First-principles data

Q: What does r2SCAN give for MgRh2Bi2 [Pmmn]?
A: The nearest neighbours (Rh–Bi) is 2.76 Å and the nearest neighbours (Mg–Rh) is 2.80 Å.